1. Bi2EuCaRb2 [P-4m2, #115]: r2SCAN+rVV10 electron mass m* in the basal (ab) plane 0.27 m0, conduction-band effective mass along c 0.39 m0